Calculated properties

Within Boltzmann transport at a constant relaxation time (r2SCAN's bands fitted to HSE06's, with spin-orbit coupling), orthorhombic copper sesquioxide in Fdd2 (temperature: 600, bands: hse06, doping: 21) is found to have a Seebeck coefficient with 10²¹ holes per cm³ at 600 K from the bands alone of 259 μV/K, a conductivity mass with 10²¹ holes per cm³ at 600 K of 5.99 mₑ, a complexity factor with 10²¹ holes per cm³ at 600 K of 1.5, a peak power factor with holes at 600 K for 10 fs of 31.5 μW/(cm K²), a peak power factor with holes at 600 K for 10 fs along the best axis of 41.2 μW/(cm K²) and a ratio of the best axis's peak power factor with holes at 600 K to the worst axis's at that doping of 1.9.